First-principles data

Compound; Symmetry; Theory; Remark; Result
Li2Mn2O3; I-4m2; r²SCAN; -; "conventional cell volume 149.1 Å³; number of atoms in the cell 14"
AsCa2Na3Sb2Sr; Amm2; PBEsol+D3(BJ); -; "unit cell volume (18 atoms) 472.6 Å³; volume per atom 26.26 Å³"
HfTe2; P-3m1; PBE+D3(BJ); -; "cell volume V 85.31 Å³; number of formula units Z 1"
BaO6SrTi2; R3m; rigid-ion Morse (force field); doubtful; "volume of the conventional unit cell (hexagonal axes) 373.9 Å³; number of atoms in the cell 30"
BiSn2Te2; R-3m; r²SCAN; -; conventional cell volume (hexagonal axes, 15 atoms) 476.2 Å³
Ga2Ge2Te5; P-3m1; rev-vdW-DF2; -; "volume of the unit cell 242.4 Å³; number of atoms in the cell 9"
GaInO4Zn; Imma; GGA-PBEsol; -; "unit cell volume 323.9 Å³; number of atoms in the cell 28"
andradite garnet Ca3Fe2O12Si3; -; r2SCAN+U; -; "conventional cell volume 1758 Å³; number of atoms in the cell 160"